Calculated properties

Q: What does r2SCAN+rVV10 give for Hg2Se in C2/c?
A: The unit cell volume (Z = 4) is 326.5 Å³.

Q: What does PBE+U give for the Gd-Co-Ga compound GdCo3Ga9 in R32, rhombohedral?
A: The cell volume (hexagonal axes) is 1272 Å³ and the number of formula units Z is 6.

Task: estimate the DFT-LDA result for the Fe-Au-Ag compound FeAu5Ag2 in I4/mmm, tetragonal.
Answer: volume of the unit cell 253.5 Å³, number of atoms in the cell 16 and volume per atom 15.85 Å³

Q: What does GGA-PBEsol give for Fr2CuAgS3O in Cm?
A: The unit-cell volume is 530.8 Å³, the number of atoms in the cell is 16 and the volume per atom is 33.18 Å³.

Task: estimate the r²SCAN result for Zr4C2SbTe in P-6m2, hexagonal.
Answer: unit-cell volume (Z = 1) 145.2 Å³

Q: What does r²SCAN give for PtCu in P3m1?
A: The cell volume V is 81.95 Å³ and the number of atoms in the cell is 6.

Task: estimate the r2SCAN0 result for rutile OsO2.
Answer: cell volume 63.78 Å³, number of formula units Z 2 and volume per atom 10.63 Å³

Q: What does optB86b-vdW give for YbAgGe (ytterbium silver germanide) in P-62m, hexagonal?
A: The unit cell volume is 183.9 Å³ and the number of formula units Z is 3.

Task: estimate the r²SCAN result for ordered Mg0.2Cd0.4Zn0.4O in C222, orthorhombic.
Answer: volume of the conventional unit cell 540.7 Å³ and number of atoms in the cell 40

Q: What does PET-MAD-S 1.6 (machine-learned potential) give for Sr2Pt4AgAs3 (strontium platinum silver arsenide) in P-4m2, tetragonal?
A: The unit cell volume (10 atoms) is 201.9 Å³.

Task: estimate the PET-OMat-S (machine-learned potential) result for Ni3GeS4 in Pc, monoclinic.
Answer: unit cell volume 271.0 Å³ and number of atoms in the cell 16

Q: What does r²SCAN give for Na5Zr2S3 (sodium zirconium sulfide) in P-6m2, hexagonal?
A: The cell volume is 255.8 Å³ and the number of formula units Z is 1.

Task: estimate the rev-vdW-DF2 result for ordered Sb2SSe1.5Te0.5 in Pm, monoclinic.
Answer: volume of the conventional unit cell 277.6 Å³ and number of atoms in the cell 10

Task: estimate the r²SCAN result for the Y-Rh-Au compound Y6RhAu5 in Immm, orthorhombic.
Answer: cell volume 541.2 Å³ and number of atoms in the cell 24

Q: What does r2SCAN+rVV10 give for Sn4SbSe7 in Cm, monoclinic?
A: The cell volume V (24 atoms) is 646.6 Å³.

Task: estimate the PET-OMat-S (machine-learned potential) result for PdCo3B2 in Fmm2.
Answer: cell volume (24 atoms) 228.9 Å³ and volume per atom 9.536 Å³